We ran DFT (r2SCAN) on Ti6NiSb2 (space group P-62m) and found that its Ti 3d projected DOS at the Fermi level (states/eV per Ti atom) is 0.84, its Ni 3d projected DOS at the Fermi level (states/eV per Ni atom) is 0.32, its Sb 5s projected DOS at the Fermi level (states/eV per Sb atom) is 0.003 and its Sb 5p projected DOS at the Fermi level (states/eV per Sb atom) is 0.044.
When TiTaN (space group Pnma) is calculated with DFT (r2SCAN), the Ti 3d projected DOS at the Fermi level (states/eV per Ti atom) is 0.40, the Ta 5d projected DOS at the Fermi level (states/eV per Ta atom) is 0.35 and the N 2p projected DOS at the Fermi level (states/eV per N atom) is 0.054.
We ran DFT (r2SCAN) on SrCa2Mg (space group P4mm) and found that its Sr 4d projected DOS at the Fermi level (states/eV per Sr atom) is 1.21 and its Ca 3d projected DOS at the Fermi level (states/eV per Ca atom) is 0.78.
We ran DFT (r2SCAN) on YPd4In (space group F-43m) and found that its Y 4d projected DOS at the Fermi level (states/eV per Y atom) is 0.36, its Pd 4d projected DOS at the Fermi level (states/eV per Pd atom) is 0.36, its In 5s projected DOS at the Fermi level (states/eV per In atom) is 0.053 and its In 5p projected DOS at the Fermi level (states/eV per In atom) is 0.52.
When Ni12CuZn3 (space group P4/mmm) is calculated with DFT (r2SCAN), the Ni 3d projected DOS at the Fermi level (states/eV per Ni atom) is 0.73, the Cu 3d projected DOS at the Fermi level (states/eV per Cu atom) is 0.28 and the Zn 3d projected DOS at the Fermi level (states/eV per Zn atom) is 0.023.
We ran DFT (r2SCAN) on V2W6Al (space group C2/m) and found that its V 3d projected DOS at the Fermi level (states/eV per V atom) is 1.10, its W 5d projected DOS at the Fermi level (states/eV per W atom) is 0.48 and its Al 3p projected DOS at the Fermi level (states/eV per Al atom) is 0.30.
When LaRhAl4 (space group Pmma) is calculated with DFT (r2SCAN), the La 5d projected DOS at the Fermi level (states/eV per La atom) is 0.53, the La 4f projected DOS at the Fermi level (states/eV per La atom) is 0.056, the Rh 4d projected DOS at the Fermi level (states/eV per Rh atom) is 0.15 and the Al 3p projected DOS at the Fermi level (states/eV per Al atom) is 0.10.
We ran DFT (r2SCAN) on SrFeTa2N4 (space group Cmcm) and found that its Sr 4d projected DOS at the Fermi level (states/eV per Sr atom) is 0.025, its Fe 3d projected DOS at the Fermi level (states/eV per Fe atom) is 0.32, its Ta 5d projected DOS at the Fermi level (states/eV per Ta atom) is 0.20 and its N 2p projected DOS at the Fermi level (states/eV per N atom) is 0.054.
We ran DFT (r2SCAN) on Hf6MoPd (space group I4/mmm) and found that its Hf 5d projected DOS at the Fermi level (states/eV per Hf atom) is 1.03, its Mo 4d projected DOS at the Fermi level (states/eV per Mo atom) is 0.96 and its Pd 4d projected DOS at the Fermi level (states/eV per Pd atom) is 0.52.
When CuAu5Bi (space group P4/mmm) is calculated with DFT (r2SCAN), the Cu 3d projected DOS at the Fermi level (states/eV per Cu atom) is 0.11, the Au 5d projected DOS at the Fermi level (states/eV per Au atom) is 0.11, the Bi 6s projected DOS at the Fermi level (states/eV per Bi atom) is 0.031 and the Bi 6p projected DOS at the Fermi level (states/eV per Bi atom) is 0.76.
We ran DFT (r2SCAN) on BaSr3Pd (space group Pm-3m) and found that its Ba 5d projected DOS at the Fermi level (states/eV per Ba atom) is 0.77, its Sr 4d projected DOS at the Fermi level (states/eV per Sr atom) is 0.47 and its Pd 4d projected DOS at the Fermi level (states/eV per Pd atom) is 0.040.
We ran DFT (r2SCAN) on CuAu14Si (space group Amm2) and found that its Cu 3d projected DOS at the Fermi level (states/eV per Cu atom) is 0.086, its Au 5d projected DOS at the Fermi level (states/eV per Au atom) is 0.093 and its Si 3p projected DOS at the Fermi level (states/eV per Si atom) is 0.49.